With r2SCAN meta-GGA, we obtain for LiAuAl (#194) an average Bader charge of Li of 0.86 e, an average Bader charge of Au of -2.44 e and an average Bader charge of Al of 1.59 e.
With r2SCAN meta-GGA, we obtain for CoIr2 (#71) a cobalt electric field gradient (V_zz) of -1.13 ×10²¹ V/m², a Co quadrupolar coupling magnitude of 11.5 MHz and a maximum cobalt nuclear quadrupole resonance (NQR) frequency of 2.43 MHz.
With r2SCAN+rVV10, we obtain for Ag2CdSnTe4 (I-42m) a formation enthalpy of -0.22 eV per atom.
Calculations on CaYAgZn (#216) with vdW-DF-C09 yield a mean density of states in a window of roughly ±0.2 eV centred on E_F of 0.660 states/eV per atom.